PdPt3Ga [Cmcm] | DFT (r2SCAN) | 4p orbital population per Ga atom (occupied states) 2.1 | gallium 4p band centre (filled states only, Fermi level at zero) -4.62 eV
La2Y5Sc2 [P-1] | DFT (r2SCAN) | 5d orbital population per La atom (occupied states) 2.7 | lanthanum 5d band centre (filled states only, Fermi level at zero) -1.02 eV | 4f orbital population per La atom (occupied states) 0.1 | lanthanum 4f band centre (filled states only, Fermi level at zero) -0.53 eV | 4d orbital population per Y atom (occupied states) 2.0 | yttrium 4d band centre (filled states only, Fermi level at zero) -0.93 eV
Cs2TiO2S [Cmcm] | DFT (r2SCAN) | 3p orbital population per S atom (occupied states) 5.1 | S 3p-band center vs. VBM (occupied states) -0.90 eV
HfAgAuIn [F-43m] | DFT (r2SCAN) | 5s orbital population per In atom (occupied states) 1.2 | indium 5s band centre (filled states only, Fermi level at zero) -7.10 eV | 5p orbital population per In atom (occupied states) 2.7 | indium 5p band centre (filled states only, Fermi level at zero) -3.88 eV
Er2CuGe4O12 [P-1] | r2SCAN+U | 4p orbital population per Ge atom (occupied states) 1.0 | Ge 4p-band center vs. VBM (occupied states) -4.25 eV | 2p orbital population per O atom (occupied states) 5.0 | O 2p-band center vs. VBM (occupied states) -2.50 eV
Gd2H2Br3Cl [P3m1] | r2SCAN+rVV10 | 5d orbital population per Gd atom (occupied states) 1.9 | 4f orbital population per Gd atom (occupied states) 7.1 | Gd 4f-band center vs. VBM (occupied states) -3.64 eV | 1s orbital population per H atom (occupied states) 1.2 | H 1s-band center vs. VBM (occupied states) -2.03 eV | 4p orbital population per Br atom (occupied states) 5.3
Sc9Ni5Ge8 [Immm] | DFT (r2SCAN) | 4p orbital population per Ge atom (occupied states) 3.3 | germanium 4p band centre (filled states only, Fermi level at zero) -3.08 eV
LaCeCu2Bi2Sb2 [P4mm] | r2SCAN+rVV10 | 3d orbital population per Cu atom (occupied states) 9.8 | copper 3d band centre (filled states only, Fermi level at zero) -3.27 eV | 6s orbital population per Bi atom (occupied states) 1.7 | bismuth 6s band centre (filled states only, Fermi level at zero) -10.87 eV | 6p orbital population per Bi atom (occupied states) 3.2 | bismuth 6p band centre (filled states only, Fermi level at zero) -2.58 eV
Sr3Pd2Au3 [Cmcm] | DFT (r2SCAN) | 4d orbital population per Pd atom (occupied states) 9.7 | palladium 4d band centre (filled states only, Fermi level at zero) -2.37 eV | 5d orbital population per Au atom (occupied states) 9.8 | gold 5d band centre (filled states only, Fermi level at zero) -4.48 eV
La2RuRhB2N2 [P-4m2] | DFT (r2SCAN) | 5d orbital population per La atom (occupied states) 1.6 | lanthanum 5d band centre (filled states only, Fermi level at zero) -3.25 eV | 4f orbital population per La atom (occupied states) 0.2 | lanthanum 4f band centre (filled states only, Fermi level at zero) -2.44 eV | 4d orbital population per Ru atom (occupied states) 7.3 | ruthenium 4d band centre (filled states only, Fermi level at zero) -2.19 eV
InCr4S8 [F-43m] | DFT (r2SCAN) | 5s orbital population per In atom (occupied states) 0.9 | indium 5s band centre (filled states only, Fermi level at zero) -7.12 eV | 5p orbital population per In atom (occupied states) 1.5 | 3d orbital population per Cr atom (occupied states) 4.7 | chromium 3d band centre (filled states only, Fermi level at zero) -2.19 eV | 3p orbital population per S atom (occupied states) 4.6
C18H14N2O6 [P-1] | r2SCAN+rVV10 | 2p orbital population per N atom (occupied states) 2.7 | N 2p-band center vs. VBM (occupied states) -5.73 eV
Pu2O(AsO4)2 [C2221] | r2SCAN+U | 6d orbital population per Pu atom (occupied states) 1.3 | Pu 6d-band center vs. VBM (occupied states) -3.68 eV | 5f orbital population per Pu atom (occupied states) 4.7 | Pu 5f-band center vs. VBM (occupied states) -1.50 eV | 4s orbital population per As atom (occupied states) 0.5 | As 4s-band center vs. VBM (occupied states) -8.94 eV
Gd3Os4Ge13 [Pm-3n] | DFT (r2SCAN) | 5d orbital population per Gd atom (occupied states) 2.1 | gadolinium 5d band centre (filled states only, Fermi level at zero) -3.18 eV | 4f orbital population per Gd atom (occupied states) 7.1 | gadolinium 4f band centre (filled states only, Fermi level at zero) -5.25 eV | 5d orbital population per Os atom (occupied states) 7.2 | osmium 5d band centre (filled states only, Fermi level at zero) -2.77 eV
CaVRh2 [P4/mmm] | DFT (r2SCAN) | 3d orbital population per V atom (occupied states) 3.8 | vanadium 3d band centre (filled states only, Fermi level at zero) -2.63 eV | 4d orbital population per Rh atom (occupied states) 8.5 | rhodium 4d band centre (filled states only, Fermi level at zero) -2.80 eV
Tl2GaCrF6 [Pmmn] | r2SCAN+U | 4p orbital population per Ga atom (occupied states) 0.7 | Ga 4p-band center vs. VBM (occupied states) -4.04 eV | 3d orbital population per Cr atom (occupied states) 3.9 | Cr 3d-band center vs. VBM (occupied states) -2.65 eV | 2p orbital population per F atom (occupied states) 5.6 | F 2p-band center vs. VBM (occupied states) -4.38 eV
ordered Ga0.2Al0.8Sb [Imm2] | r2SCAN+rVV10 | 5p orbital population per Sb atom (occupied states) 3.6 | Sb 5p-band center vs. VBM (occupied states) -2.65 eV
In2NpO6 [P42/mnm] | r2SCAN+U | 5s orbital population per In atom (occupied states) 0.5 | In 5s-band center vs. VBM (occupied states) -5.01 eV | 5p orbital population per In atom (occupied states) 0.7 | In 5p-band center vs. VBM (occupied states) -3.16 eV | 6d orbital population per Np atom (occupied states) 1.6 | Np 6d-band center vs. VBM (occupied states) -3.23 eV
CePdSn [P-62m] | DFT (r2SCAN) | 5s orbital population per Sn atom (occupied states) 1.3 | tin 5s band centre (filled states only, Fermi level at zero) -7.69 eV | 5p orbital population per Sn atom (occupied states) 2.7 | tin 5p band centre (filled states only, Fermi level at zero) -2.73 eV
Bi3O2S3 [I4/mmm] | r2SCAN+rVV10 | 6s orbital population per Bi atom (occupied states) 1.9 | Bi 6s-band center vs. VBM (occupied states) -9.93 eV | 6p orbital population per Bi atom (occupied states) 1.6 | Bi 6p-band center vs. VBM (occupied states) -4.38 eV | 2p orbital population per O atom (occupied states) 4.9 | O 2p-band center vs. VBM (occupied states) -3.91 eV
GdS2Br2 [P-1] | r2SCAN+rVV10 | 5d orbital population per Gd atom (occupied states) 1.8 | 4f orbital population per Gd atom (occupied states) 7.1 | Gd 4f-band center vs. VBM (occupied states) -4.07 eV | 3p orbital population per S atom (occupied states) 4.1 | 4p orbital population per Br atom (occupied states) 5.4 | Br 4p-band center vs. VBM (occupied states) -1.82 eV
Na2ZnAsH [P21/m] | DFT (r2SCAN) | 3d orbital population per Zn atom (occupied states) 10 | Zn 3d-band center vs. VBM (occupied states) -7.08 eV | 4s orbital population per As atom (occupied states) 1.8 | As 4s-band center vs. VBM (occupied states) -10.24 eV | 4p orbital population per As atom (occupied states) 4.8 | As 4p-band center vs. VBM (occupied states) -1.86 eV
Nb5Au2 [I4/mmm] | DFT (r2SCAN) | 4d orbital population per Nb atom (occupied states) 4.2 | niobium 4d band centre (filled states only, Fermi level at zero) -1.79 eV | 5d orbital population per Au atom (occupied states) 9.6 | gold 5d band centre (filled states only, Fermi level at zero) -5.18 eV
Yb2Co(SO4)2(TeO3)2 [P-1] | r2SCAN+U | 5s orbital population per Te atom (occupied states) 1.3 | Te 5s-band center vs. VBM (occupied states) -8.57 eV | 5p orbital population per Te atom (occupied states) 1.9 | Te 5p-band center vs. VBM (occupied states) -4.50 eV | 3p orbital population per S atom (occupied states) 1.2 | S 3p-band center vs. VBM (occupied states) -7.03 eV
BaMg2Ga4Al [R-3m] | DFT (r2SCAN) | 5p orbital population per Ba atom (occupied states) 5.9 | barium 5p band centre (filled states only, Fermi level at zero) -13.83 eV | 4s orbital population per Ga atom (occupied states) 1.4 | gallium 4s band centre (filled states only, Fermi level at zero) -5.73 eV | 4p orbital population per Ga atom (occupied states) 2.5 | gallium 4p band centre (filled states only, Fermi level at zero) -2.82 eV
Zr2Se3 [Cc] | DFT (r2SCAN) | 4d orbital population per Zr atom (occupied states) 3.0 | 4p orbital population per Se atom (occupied states) 4.5 | selenium 4p band centre (filled states only, Fermi level at zero) -4.03 eV
CoFeP2O7 [P1] | r2SCAN+U | 3d orbital population per Co atom (occupied states) 7.2 | Co 3d-band center vs. VBM (occupied states) -3.17 eV | 3d orbital population per Fe atom (occupied states) 6.2 | Fe 3d-band center vs. VBM (occupied states) -3.25 eV | 3p orbital population per P atom (occupied states) 0.9 | P 3p-band center vs. VBM (occupied states) -6.76 eV
MnPtSb [F-43m] | DFT (r2SCAN) | 3d orbital population per Mn atom (occupied states) 5.5 | manganese 3d band centre (filled states only, Fermi level at zero) -3.11 eV | 5d orbital population per Pt atom (occupied states) 9.1 | platinum 5d band centre (filled states only, Fermi level at zero) -3.97 eV | 5s orbital population per Sb atom (occupied states) 1.7 | antimony 5s band centre (filled states only, Fermi level at zero) -10.05 eV
Ir5B4 [P63/mmc] | DFT (r2SCAN) | 5d orbital population per Ir atom (occupied states) 7.8 | iridium 5d band centre (filled states only, Fermi level at zero) -3.68 eV | 2p orbital population per B atom (occupied states) 2.5 | boron 2p band centre (filled states only, Fermi level at zero) -5.58 eV
Sr3LaAl3TaO12 [Amm2] | DFT (r2SCAN) | 5d orbital population per Ta atom (occupied states) 2.4 | tantalum 5d band centre (filled states only, Fermi level at zero) -4.52 eV | 2p orbital population per O atom (occupied states) 5.1 | oxygen 2p band centre (filled states only, Fermi level at zero) -2.30 eV
FrAgPuSe3 [Cmcm] | r2SCAN+rVV10 | 4d orbital population per Ag atom (occupied states) 9.7 | Ag 4d-band center vs. VBM (occupied states) -3.89 eV | 6d orbital population per Pu atom (occupied states) 2.4 | 5f orbital population per Pu atom (occupied states) 5.1 | Pu 5f-band center vs. VBM (occupied states) -1.39 eV | 4p orbital population per Se atom (occupied states) 4.6
YCo6Ge6 [Immm] | DFT (r2SCAN) | 4d orbital population per Y atom (occupied states) 2.5 | yttrium 4d band centre (filled states only, Fermi level at zero) -3.88 eV | 3d orbital population per Co atom (occupied states) 8.0 | cobalt 3d band centre (filled states only, Fermi level at zero) -1.96 eV | 4s orbital population per Ge atom (occupied states) 1.4 | germanium 4s band centre (filled states only, Fermi level at zero) -9.33 eV